DFT results

orthorhombic Au1 Cd1 Rb1 Se2 (Cmme) by r²SCAN+rVV10 → conduction-band effective mass 0.37 m_0
Tl2TmYSe4 (P2/m) by r²SCAN+rVV10 → conduction-band effective mass 0.93 m_0
triclinic C12H9NO3 (P-1) by r²SCAN+rVV10 → conduction-band effective mass 21.00 m_0
orthorhombic Ag1 Se1 Te1 Y1 (Cmm2) by r²SCAN+rVV10 → conduction-band effective mass 0.49 m_0
monoclinic N1 O1 P1 (Cc) by GGA-PBEsol → conduction-band effective mass 1.15 m_0
hexagonal ordered SrTe0.5S0.5 (P63/mmc) by r²SCAN+rVV10 → conduction-band effective mass 0.48 m_0
tetragonal Cu1 In3 P2 S2 (P-4m2) by r²SCAN → conduction-band effective mass 0.09 m_0
Cs2Na2HfSe3S (P1) by GGA-PBEsol → conduction-band effective mass 0.45 m_0
rhombohedral Bi1 Cr2 O6 Sc1 (R3) by r²SCAN+U → conduction-band effective mass 2.00 m_0
2H-copper(I) aluminate (P63/mmc), +0.5% biaxial strain parallel to (10-10) by SCAN+rVV10 → conduction-band effective mass 0.70 m_0
monoclinic praseodymium aluminium borate by r²SCAN → conduction-band effective mass 1.90 m_0
EuHgBr2 (R-3m) by r²SCAN+rVV10 → conduction-band effective mass 0.90 m_0
tetragonal Ba4 Hf3 Se10 (I4/mmm) by r²SCAN+D3(BJ) → conduction-band effective mass 0.23 m_0
monoclinic H1 Se2 Y1 (P21/m) by vdW-DF2 → conduction-band effective mass 1.45 m_0
triclinic MgH2P2O6·4H2O (P-1) by r²SCAN+rVV10 → conduction-band effective mass 0.96 m_0
orthorhombic Cu1 Lu1 Pb1 Se3 (Cmcm) by r²SCAN → conduction-band effective mass 0.51 m_0
rhombohedral ordered Zn0.25Cd0.75Te0.25Se0.75 (R3m) by GGA-PBEsol → conduction-band effective mass 0.05 m_0
orthorhombic K2 Pd1 Se2 (Cmc21) by GGA-PBEsol → conduction-band effective mass 0.60 m_0
Cu3AgBr4 (P-43m) by r²SCAN → conduction-band effective mass 0.19 m_0
Rb2NaMn3F12 (P-1) by r²SCAN+U → conduction-band effective mass 19.00 m_0
monoclinic Au1 F6 Ga1 Na2 (C2/m), -0.5% biaxial strain parallel to (100) by r²SCAN → conduction-band effective mass 0.87 m_0
Zr2ON2 (C2/m) by r²SCAN → conduction-band effective mass 0.57 m_0
monoclinic Al1 K1 Mg1 Sb2 (C2/m) by r²SCAN+rVV10 → conduction-band effective mass 0.30 m_0
monoclinic Ca2 Ce1 N4 Pu1 (P2/m) by r²SCAN → conduction-band effective mass 8.10 m_0
triclinic Ba1 Cu2 S3 Se1 Sn1 (P1) by r²SCAN+rVV10 → conduction-band effective mass 0.31 m_0
Lu2CCl2 (P-3m1), on the lattice of Sc2CCl2 by DFT-LDA → conduction-band effective mass 0.28 m_0
cubic Ca1 Ge1 Mg1 (F-43m) by TPSS → conduction-band effective mass 0.31 m_0
monoclinic Cd2 Cl9 Fe1 Rb3 (C2/m) by r²SCAN+U+rVV10 → conduction-band effective mass 0.32 m_0
monoclinic Bi1 La1 O6 Sr2 (C2/m) by r²SCAN → conduction-band effective mass 0.55 m_0
tetragonal strontium iron arsenide (SrFe2As2) (I4/mmm) by HSE → conduction-band effective mass 0.26 m_0
AgCoF5 (C2/m) by r²SCAN+U → conduction-band effective mass 4.80 m_0
KTbMo2O8 (Pbcn) by r²SCAN → conduction-band effective mass 3.60 m_0